Simulation summary

| formula | space group | theory | remark | result |
|---|---|---|---|---|
| WTaSi₄ | Cmmm | PET-OMAD-S (machine-learned potential) | - | cell volume (Z = 2) 166.4 Å³; volume per atom 13.87 Å³ |
| barium phosphide (Ba₃P₂) | P3̄m1 | r²SCAN | - | unit-cell volume (Z = 1) 179.5 Å³; volume per atom 35.89 Å³ |
| BaAgTeSe₃ | P2₁/m | r2SCAN+rVV10 | - | cell volume V 334.7 Å³; number of atoms in the cell 12 |
| Cu₅O₈ | F4̄3m | GGA-PBEsol | - | unit cell volume 543.2 Å³; number of formula units Z 4; volume per atom 10.45 Å³ |
| Mn2Ni2N | Cmmm | PET-OMat-S (machine-learned potential) | - | cell volume (Z = 2) 106.8 Å³ |
| CdZn₃SeTe₃ | R3m | WC | - | conventional cell volume (hexagonal axes) 687.8 Å³; number of formula units Z 3 |
| YAlO3 | R-3c | PW91 | - | unit cell volume (hexagonal axes) 310.4 Å³; number of formula units Z 6 |
| Al₂SeSBr₂ | P1̄ | HSE06+D3 | - | unit-cell volume (12 atoms) 346.4 Å³; volume per atom 28.86 Å³ |
| RbPd₂Ge₂ | I4/mmm | r²SCAN | - | cell volume (Z = 2) 244.2 Å³ |
| Cu₂WO₅ | C2/m | r²SCAN | - | volume of the unit cell (Z = 4) 429.8 Å³ |
| W₂CoB₂ | Immm | PET-OMAD-S (machine-learned potential) | - | conventional cell volume 100.9 Å³; number of atoms in the cell 10; volume per atom 10.09 Å³ |
| Mg₁₉C₂N₈TeS₂ | P6₃/mmc | r²SCAN | - | cell volume (Z = 2) 921.0 Å³ |
| Ba₃SrGe₂Se₈ | Pm | WC | - | cell volume V (14 atoms) 417.2 Å³; volume per atom 29.80 Å³ |
| LaAl2Ge2 | I4/mmm | GGA-PBE | - | unit cell volume 208.4 Å³; number of atoms in the cell 10 |
| Mg₃Ga₂Al | Ibam | GGA-PBEsol | - | unit cell volume (Z = 4) 470.0 Å³ |
| tetrairon nitride (Fe₄N) | Pm3̄m | GGA-PBE | doubtful | unit-cell volume 54.68 Å³; number of formula units Z 1 |